{"compound": "tetragonal HfTi₂InC", "space_group": "P4/mmm, tetragonal", "method": "SevenNet-0 (machine-learned potential)", "conventional cell volume [Å³]": 82.08, "number of formula units Z": 1}